First-principles data

MnNbO$_4$ [#12], temp. 600 K by r²SCAN+U => cubic anharmonic force as a percentage of the harmonic force at classical thermal displacements 22, percentage of the inverse lifetime of heat-carrying phonons due to four-phonon collisions 10, percent of lattice heat conduction due to interband phonon tunneling 17
CdAgCl$_3$ [#162], constrained to the MgAgCl$_3$ lattice by GGA-PBEsol => calculated minimum direct band gap 2.306 eV